Within r²SCAN, NbTi3C4 (Cmmm, #65) is found to have a field gradient Vzz (Nb) of 0.77 ×10²¹ V/m², a field gradient's asymmetry (Nb) of 0.15, a quadrupole coupling size (Nb) of 5.94 MHz and a highest NQR line (Nb) of 0.988 MHz.
AuCu2Mg8 (C2/m, #12) was studied in r²SCAN, where its field gradient Vzz (Cu) equals -1.05 ×10²¹ V/m², its field gradient's asymmetry (Cu) equals 0.87, its quadrupole coupling size (Cu) equals 5.60 MHz and its highest NQR line (Cu) equals 3.13 MHz.
Within r²SCAN, Cr2ScK3Se6 (C2/m, #12) is found to have a field gradient Vzz (Sc) of 0.99 ×10²¹ V/m², a field gradient's asymmetry (Sc) of 0.09, a quadrupole coupling size (Sc) of 5.27 MHz, a highest NQR line (Sc) of 1.13 MHz, a field gradient Vzz (Cr) of 0.122 ×10²¹ V/m² and a field gradient's asymmetry (Cr) of 0.23.
Within r²SCAN, Ga4Ni6Y (P-6m2, #187) is found to have a field gradient Vzz (Y) of -4.21 ×10²¹ V/m² and a field gradient's asymmetry (Y) of 0.00.
Ni2YBaP2 (P-3m1, #164) was studied in r²SCAN, where its field gradient Vzz (Ba) equals -18.7 ×10²¹ V/m², its field gradient's asymmetry (Ba) equals 0.00, its quadrupole coupling size (Ba) equals 107 MHz, its highest NQR line (Ba) equals 53.4 MHz, its field gradient Vzz (Y) equals -1.61 ×10²¹ V/m² and its field gradient's asymmetry (Y) equals 0.00.
Within r²SCAN, Au3Cu3Mn (P63/m, #176) is found to have a field gradient Vzz (Mn) of 1.09 ×10²¹ V/m², a field gradient's asymmetry (Mn) of 0.00, a quadrupole coupling size (Mn) of 8.66 MHz, a highest NQR line (Mn) of 2.60 MHz, a field gradient Vzz (Cu) of -1.94 ×10²¹ V/m² and a field gradient's asymmetry (Cu) of 0.03.
Within r2SCAN+U, HfPu3O7 (Cmcm, #63) is found to have a field gradient Vzz (Hf) of 29.6 ×10²¹ V/m², a field gradient's asymmetry (Hf) of 0.11, a quadrupole coupling size (Hf) of 2414 MHz and a highest NQR line (Hf) of 517 MHz.
Within r²SCAN, PtHfY (P4/nmm, #129) is found to have a field gradient Vzz (Y) of -2.63 ×10²¹ V/m², a field gradient's asymmetry (Y) of 0.00 and a field gradient's asymmetry (Hf) of 0.00.
Within r2SCAN+U, NiLa4O8 (Cmmm, #65) is found to have a field gradient Vzz (Ni) of 12.3 ×10²¹ V/m², a field gradient's asymmetry (Ni) of 0.01, a quadrupole coupling size (Ni) of 48.2 MHz and a highest NQR line (Ni) of 24.1 MHz.
Within r2SCAN+rVV10, Cu2Rb2SeS (Amm2, #38) is found to have a field gradient Vzz (Cu) of -8.91 ×10²¹ V/m², a field gradient's asymmetry (Cu) of 0.09, a quadrupole coupling size (Cu) of 47.4 MHz, a highest NQR line (Cu) of 23.7 MHz, a field gradient Vzz (Se) of 11.6 ×10²¹ V/m² and a field gradient's asymmetry (Se) of 1.
C15 LaNi2 (Fd-3m) was studied in r²SCAN, where its field gradient Vzz (La) equals 0.00 ×10²¹ V/m², its field gradient Vzz (Ni) equals -3.01 ×10²¹ V/m², its field gradient's asymmetry (Ni) equals 0.00, its quadrupole coupling size (Ni) equals 11.8 MHz and its highest NQR line (Ni) equals 5.89 MHz.
Within r²SCAN, Al9Mn2Y (P6/mmm, #191) is found to have a field gradient Vzz (Y) of 5.97 ×10²¹ V/m², a field gradient's asymmetry (Y) of 0.06, a field gradient Vzz (Mn) of 1.83 ×10²¹ V/m², a field gradient's asymmetry (Mn) of 0.38, a quadrupole coupling size (Mn) of 14.6 MHz and a highest NQR line (Mn) of 4.27 MHz.
Sn2Sr5 (Ibam, #72) was studied in r²SCAN, where its field gradient Vzz (Sn) equals -3.40 ×10²¹ V/m² and its field gradient's asymmetry (Sn) equals 0.50.
FeSb2 (Pnnm, #58) was studied in r²SCAN, where its field gradient Vzz (Fe) equals -7.29 ×10²¹ V/m², its field gradient's asymmetry (Fe) equals 0.88, its field gradient Vzz (Sb) equals -24.9 ×10²¹ V/m², its field gradient's asymmetry (Sb) equals 0.27, its quadrupole coupling size (Sb) equals 327 MHz and its highest NQR line (Sb) equals 96.8 MHz.
Within r2SCAN+U+rVV10, K2LiVBr6 (C2/m) is found to have a field gradient Vzz (K) of 0.72 ×10²¹ V/m², a field gradient's asymmetry (K) of 0.71, a quadrupole coupling size (K) of 1.05 MHz, a highest NQR line (K) of 0.567 MHz, a field gradient Vzz (Li) of -0.035 ×10²¹ V/m² and a field gradient's asymmetry (Li) of 0.63.
VTlCl6 (R-3, #148) was studied in r2SCAN+rVV10, where its field gradient Vzz (Cl) equals 10.6 ×10²¹ V/m², its field gradient's asymmetry (Cl) equals 0.18, its quadrupole coupling size (Cl) equals 21.0 MHz and its highest NQR line (Cl) equals 10.6 MHz.
Within r2SCAN+rVV10, RhH2F6 (C2/c, #15) is found to have a field gradient Vzz (Rh) of -16.1 ×10²¹ V/m², a field gradient's asymmetry (Rh) of 0.09, a field gradient Vzz (H) of 4.00 ×10²¹ V/m², a field gradient's asymmetry (H) of 0.01, a quadrupole coupling size (H) of 0.277 MHz and a highest NQR line (H) of 0.208 MHz.
AlCuNiZr (P63mc, #186) was studied in r²SCAN, where its field gradient Vzz (Zr) equals -5.84 ×10²¹ V/m², its field gradient's asymmetry (Zr) equals 0.00, its quadrupole coupling size (Zr) equals 24.9 MHz, its highest NQR line (Zr) equals 7.46 MHz, its field gradient Vzz (Ni) equals 0.72 ×10²¹ V/m² and its field gradient's asymmetry (Ni) equals 0.00.
Within r2SCAN+rVV10, RhPd2Cs2S4 (Fmmm, #69) is found to have a field gradient Vzz (Cs) of -5.89 ×10²¹ V/m², a field gradient's asymmetry (Cs) of 0.10, a quadrupole coupling size (Cs) of 0.488 MHz, a highest NQR line (Cs) of 0.105 MHz, a field gradient Vzz (Rh) of -17.0 ×10²¹ V/m² and a field gradient's asymmetry (Rh) of 0.19.
Within r2SCAN+U, RbK2Mn2F7 (I4/mmm) is found to have a field gradient Vzz (Rb) of 0.75 ×10²¹ V/m², a field gradient's asymmetry (Rb) of 0.00, a quadrupole coupling size (Rb) of 2.41 MHz, a highest NQR line (Rb) of 1.20 MHz, a field gradient Vzz (K) of -1.56 ×10²¹ V/m² and a field gradient's asymmetry (K) of 0.00.
Within r2SCAN+rVV10, RuAg3Br7 (Cm, #8) is found to have a field gradient Vzz (Ru) of 15.8 ×10²¹ V/m², a field gradient's asymmetry (Ru) of 0.03, a quadrupole coupling size (Ru) of 175 MHz and a highest NQR line (Ru) of 52.6 MHz.
Within r2SCAN+rVV10, InTeAt (P21/c, #14) is found to have a field gradient Vzz (In) of 3.85 ×10²¹ V/m², a field gradient's asymmetry (In) of 0.83, a quadrupole coupling size (In) of 71.8 MHz, a highest NQR line (In) of 11.3 MHz, a field gradient Vzz (Te) of -16.0 ×10²¹ V/m² and a field gradient's asymmetry (Te) of 0.61.
Zr6InBi (Amm2) was studied in r²SCAN, where its field gradient Vzz (In) equals -2.17 ×10²¹ V/m², its field gradient's asymmetry (In) equals 0.22, its quadrupole coupling size (In) equals 40.4 MHz, its highest NQR line (In) equals 6.71 MHz, its field gradient Vzz (Bi) equals -8.62 ×10²¹ V/m² and its field gradient's asymmetry (Bi) equals 0.71.
Ir2La4Br (R-3m, #166) was studied in r2SCAN+rVV10, where its field gradient Vzz (Br) equals 1.17 ×10²¹ V/m², its field gradient's asymmetry (Br) equals 0.00, its quadrupole coupling size (Br) equals 8.72 MHz and its highest NQR line (Br) equals 4.36 MHz.